First-principles data

GGA-PBEsol run on CrRh5 (Cm) finished: mean distance from Rh to its 12 nearest neighbours = 2.657 Å